Computed values

Task: estimate the r2SCAN+SOC result for Zr4Cu3AuAlGa3 (R3m, No. 160).
Answer: unit-cell volume (hexagonal axes, Z = 3) 664.0 Å³ and volume per atom 18.45 Å³

Task: estimate the r²SCAN result for rock-salt LiF.
Answer: unit-cell volume (Z = 4) 63.52 Å³

Task: estimate the MACE-MPA-0 (machine-learned potential) result for Pb4Se3Te (Cmmm, No. 65).
Answer: unit-cell volume 505.0 Å³ and number of formula units Z 2

Q: What does r²SCAN give for CsCl-type InLa?
A: The unit-cell volume (Z = 1) is 62.00 Å³.

Task: estimate the vdW-DF2 result for GdPd3 (Pm-3m, No. 221).
Answer: unit-cell volume (Z = 1) 78.76 Å³

Task: estimate the rMS-RPBEl result for Zr3Sc3Sn2 (Fmmm, No. 69).
Answer: unit-cell volume 720.6 Å³ and number of formula units Z 4

Task: estimate the GFN1-xTB (tight binding) result for Be3ZnSeTe3 (Pm).
Answer: unit-cell volume (Z = 1) 177.1 Å³

Q: What does PET-OMAD-S+D3(BJ) (machine-learned potential) give for RbCu2VS4 (Ama2, No. 40)?
A: The unit-cell volume (32 atoms) is 646.8 Å³.

Q: What does GGA-PBEsol give for TiFeH (Pmma)?
A: The unit-cell volume (6 atoms) is 54.47 Å³.

Q: What does vdW-DF2 give for ZnO (P4/nmm, No. 129)?
A: The unit-cell volume is 58.52 Å³ and the number of atoms in the cell is 4.

Q: What does GGA-PBEsol give for CoTi (Pm-3m)?
A: The unit-cell volume (Z = 1) is 25.33 Å³ and the volume per atom is 12.67 Å³.

Q: What does LDA give for SnGeSeTe (R3m, No. 160)?
A: The unit-cell volume (hexagonal axes) is 311.5 Å³ and the number of formula units Z is 3.

Q: What does r²SCAN give for Pt3Cu3Al2 (R-3m, No. 166)?
A: The unit-cell volume (hexagonal axes) is 324.2 Å³ and the number of atoms in the cell is 24.

Task: estimate the r²SCAN result for BaSr3Mg2As4 (Cm, No. 8).
Answer: unit-cell volume 598.0 Å³ and number of atoms in the cell 20

Q: What does r²SCAN give for Ba2Sr2Au4AsP3 (C2, No. 5)?
A: The unit-cell volume is 600.0 Å³ and the number of formula units Z is 2.

Q: What does r²SCAN give for RbCrS2 (R-3m, No. 166)?
A: The unit-cell volume (hexagonal axes) is 259.4 Å³ and the number of formula units Z is 3.